DFT results

HISS run on SnSiGe2 (Pmm2) finished: unit cell volume = 97.90 Å³, number of formula units Z = 1, volume per atom = 24.47 Å³
r2SCAN run on KBiF4 (R-3m, No. 166) finished: unit cell volume (hexagonal axes) = 307.4 Å³, number of formula units Z = 3, volume per atom = 17.08 Å³
PBE run on Rb2CaHfSe4 (C2/m) finished: unit cell volume (Z = 2) = 477.6 Å³
PBE+U run on MnAl2O4 spinel finished: unit cell volume (Z = 8) = 572.3 Å³
r2SCAN+rVV10 run on Y2Zn2Se5 (Cm, No. 8) finished: unit cell volume = 2781 Å³, number of atoms in the cell = 108
PET-OMAD-S (machine-learned potential) run on MgCu2-type BaPt2 finished: unit cell volume = 494.8 Å³, number of formula units Z = 8
LDA run on KLaO2 (P63/mmc) finished: unit cell volume = 141.0 Å³, number of atoms in the cell = 8
PBE run on InGa2Al3N6 (P31m) finished: unit cell volume = 142.9 Å³, number of atoms in the cell = 12, volume per atom = 11.91 Å³